DFT results

- hexagonal BN(0001)/Mo(111) interface: r²SCAN+rVV10 (remark: this method missed its lab check) bulk static dielectric constant of the film material along the film normal 3.34, bulk high-frequency dielectric constant of the film material along the film normal 2.77
- rhombohedral Al2O3(01-12)/tetragonal MoO2(001) interface: r²SCAN+rVV10 (remark: this method missed its lab check) bulk static dielectric constant of the film material along the film normal 9.78, bulk high-frequency dielectric constant of the film material along the film normal 3.11
- P-3m1 La2O3(0001) on I4/mmm WSi2(110): r²SCAN+rVV10 (remark: this method missed its lab check) bulk static dielectric constant of the film material along the film normal 24.9, bulk high-frequency dielectric constant of the film material along the film normal 4.42